Formula; Symmetry; Theory; Remark; Result
Ti3RhCo5Ir3; P2/m; r2SCAN; doubtful: two programs disagree under PBEsol; "average nearest-neighbor distance ⟨d_NN⟩ 2.576 Å; length of lattice vector a 5.257 Å; cell parameter along the c axis 8.298 Å; Co–neighbour distance averaged over the 12 closest atoms 2.603 Å"
CeThN2; R-3m; r2SCAN; -; ΔE_f -1.73 eV per atom
InPO4·H2O; P-1; r2SCAN; -; "occupation n_3p per P atom 1.0; occupied P 3p band center relative to the valence band maximum -4.69 eV; occupation n_2p per O atom 5.0; occupied O 2p band center relative to the valence band maximum -2.70 eV"
YIrB4; I4/mmm; r2SCAN; -; ΔE_f -0.70 eV per atom
SrAlSi5O2N7; P1; r2SCAN; signs depend on the cell's orientation; "piezoelectric modulus e11 1.26 C/m2; piezoelectric modulus e12 -0.07 C/m2; piezoelectric modulus e13 0.40 C/m2; piezoelectric modulus e14 -0.84 C/m2; piezoelectric modulus e15 0.08 C/m2; piezoelectric modulus e16 -0.15 C/m2"
CaFeBi2O6; R3; r2SCAN; -; atomic volume 13.2 Å³ per atom
Zr7C3S6; P-31m; r2SCAN; -; atomic volume 17.5 Å³ per atom
TaNi3; P63/mmc; optB88-vdW; -; DOS near E_F (about ±0.2 eV) 0.512 states/eV per atom